DFT results

AsGa2In2N3 in R3m | r2SCAN | conventional cell volume (hexagonal axes, Z = 3): 393.1 Å³ | volume per atom: 16.38 Å³